We ran r2SCAN on orthorhombic Er₃Os (#62) and found that its Bader volume averaged over Er sites is 21.6 Å³ and its Bader volume averaged over Os sites is 36.6 Å³.
When a film of TiC(100) on GeSe(100) is calculated with r2SCAN+rVV10, the shortest interatomic distance across the interface is 2.81 Å and the potential step due to the interface dipole is 0.08 eV.
When P-3m1 SnS2(0001) on P63/mmc WSe2(0001) is calculated with r2SCAN+rVV10 with HSE06 band edges, the valence-band edge of SnS₂ above that of WSe₂ is -1.88 eV and the conduction-band edge of SnS₂ above that of WSe₂ is -1.01 eV.
When monoclinic La₂Y₂PTeSe₂ (#6) (1 + 1 superlattice) is calculated with MACE-MPA-0 (machine-learned potential), the Hill shear modulus is 36.34 GPa, the polycrystalline Young's modulus (Hill) is 92.21 GPa, the maximum phonon frequency at Γ (simulation cell) is 258.6 cm⁻¹, the Poisson's ratio νH in the Hill approximation is 0.269, the longitudinal sound speed in the polycrystalline material is 4.429 km s⁻¹ and the vt (polycrystal) is 2.491 km s⁻¹.